First-principles data

Sr2Ge3 (space group #63) by r²SCAN -> Bader volume averaged over Sr sites 21.0 Å³, Bader volume averaged over Ge sites 31.3 Å³
Ti3NbAl3 (space group #176) by r²SCAN -> dNN(Ti–Al) 2.70 Å, dNN(Nb–Al) 2.82 Å
KHgCl3 (space group Pnma), gap: G0W0 by the Bethe-Salpeter equation (on r²SCAN's bands) -> BSE binding energy of the lowest singlet exciton 0.644 eV, energy separation from S1 to the first bright excitonic state 19 meV, offset above S1 of the lowest singlet exciton that is not optically dark 19 meV, first bright exciton's total oscillator strength 0.57 per nm³, f_osc (first bright exciton, optimal polarization) 1.7 per nm³, singlet–triplet energy gap ΔEST 836.6 meV
RaGdCuO2(BO3) (space group #100) by r²SCAN -> net magnetization 0.00 μ_B/atom
Cs5TlBr6 (space group #12) by r²SCAN with spin–orbit coupling -> spin splitting of the valence band 0.00 meV, valence-band spin-splitting coefficient α 0.00 eV Å, CB spin splitting 0.00 meV, conduction-band spin-splitting coefficient α 0.00 eV Å
Zr3TaSn2 (space group #164) by GGA-PBEsol -> calculated VBM–CBM gap 0.00 eV
RuMo2Se4 (space group P-1), holes by r²SCAN with spin–orbit coupling (remark: The undoped crystal's own electrons and holes change the coefficient by 10 μV/K or more up to 10¹⁸ per cm³ at 600 K and up to 10¹⁹ at 900 K, and the second set's often at heavier doping and lower temperature too. Those values, of which some even have their sign reversed, hang on the gap, and on giving electrons and holes the same relaxation time. r2SCAN usually makes a gap too narrow. HSE06 gives these bands a gap of 0.85 eV) -> (PF/τ)_max (300 K, abs(S) ≥ 100 μV/K) 4.3 ×10¹⁰ W/(m K² s)
amorphous Hf0.8B0.2O1.9 on GaN by r²SCAN with hybrid band edges (remark: a learned potential made the glass; this method failed a lab check: barrier for electrons) -> electron tunneling barrier 2.07 eV
Sr2Ge3O8 (space group #14) by r²SCAN -> occupation n_4s per Ge atom 0.5, occupied Ge 4s band center relative to the valence band maximum -7.05 eV, occupation n_4p per Ge atom 1.0, occupied Ge 4p band center relative to the valence band maximum -3.94 eV, occupation n_2p per O atom 5.1, occupied O 2p band center relative to the valence band maximum -2.15 eV
SrNiF6 (space group #166) by r²SCAN+U -> Δa/a (%) per 1% ΔV/V 0.40, axial strain εc (%) at a volume strain of 1% 0.21
Sc2RuZnC (space group P4/mmm) by r²SCAN -> occupation n_3d per Sc atom 1.9, Sc 3d-band center vs. EF (occupied states) -2.32 eV, occupation n_4d per Ru atom 7.1, Ru 4d-band center vs. EF (occupied states) -2.80 eV, occupation n_3d per Zn atom 10, Zn 3d-band center vs. EF (occupied states) -7.27 eV
BaGa2Sb2O7 (space group #155), p-type carriers by HSE06 with spin–orbit coupling -> absolute Seebeck coefficient S(T = 600 K) at doping level N = 1e+18 cm⁻³ 679 uV/K, absolute Seebeck coefficient S(T = 600 K) at doping level N = 1e+19 cm⁻³ 482 uV/K, absolute Seebeck coefficient S(T = 600 K) at doping level N = 1e+20 cm⁻³ 290 uV/K, absolute Seebeck coefficient S(T = 600 K) at doping level N = 1e+21 cm⁻³ 137 uV/K
C11H10N4O (space group #41) by r²SCAN+rVV10 -> energy above the convex hull 190 meV per atom, energy of cohesion 5.11 eV per atom, mass density 1.55 g/cm³
MgZr4Au5 (space group #123) by r²SCAN -> R at λ = 450 nm 44 %, R at λ = 550 nm 49 %, R at λ = 633 nm 56 %, R at λ = 650 nm 58 %
BaRhBN (space group #129) by r²SCAN -> interband ε2 averaged over 800–2500 nm 7.8
ZrTi2Ge (space group #63) by r²SCAN -> plasma energy 3.13 eV, root-mean-square Fermi velocity 3.11 ×10⁵ m/s, ρλ 17.1 ×10⁻¹⁶ Ω m², plasma frequency along the direction where it is lowest 1.79 eV, plasma frequency along the direction where it is highest 3.76 eV, best-axis ρλ 11.8 ×10⁻¹⁶ Ω m²
SrTiTaIr2 (space group #119) by r²SCAN -> Bader volume averaged over Sr sites 17.7 Å³, Bader volume averaged over Ti sites 11.0 Å³, Bader volume averaged over Ta sites 16.6 Å³, Bader volume averaged over Ir sites 29.1 Å³
ordered In0.5Al0.5BN2 (space group #156) by r²SCAN -> mean atomic volume 9.3 A^3/atom
SrAg2Y (space group Fm-3m) by rMS-RPBEl -> density of states within about 0.2 eV of the Fermi energy 0.757 states/eV per atom, avg. Fermi velocity vF 5.521 10⁵ m/s
Cs2PbFeBr6 (space group #71) by r²SCAN+U+rVV10 -> magnitude of the spin contribution to the iron magnetic moment in the presence of SOC 3.61 μB
Ti2TeSe6 (space group C2/m), holes by HSE06 with spin–orbit coupling -> absolute Seebeck coefficient S(T = 900 K) at doping level N = 1e+18 cm⁻³ 60 uV/K, absolute Seebeck coefficient S(T = 900 K) at doping level N = 1e+19 cm⁻³ 132 uV/K, absolute Seebeck coefficient S(T = 900 K) at doping level N = 1e+20 cm⁻³ 199 uV/K, absolute Seebeck coefficient S(T = 900 K) at doping level N = 1e+21 cm⁻³ 84 uV/K
LaCu3Sb2 (space group #164) by LAK (remark: doubtful: it includes the strain energy of another functional's geometry) -> formation energy per atom -0.40 eV per atom
Al2BiP (space group #122) by r²SCAN+rVV10 and r²SCAN -> frequency of the strongest Raman-active phonon 308 cm-1, percentage share of the strongest Raman line in the spectrum's area 60, absolute Raman efficiency of the dominant peak 9800 ×10⁻⁹ per cm per sr, total Raman efficiency S_tot 16000 ×10⁻⁹ per cm per sr, Tr(ε∞)/3 10.62
LaMoN3 (space group #148) by r²SCAN -> mean atomic volume 13.9 A^3/atom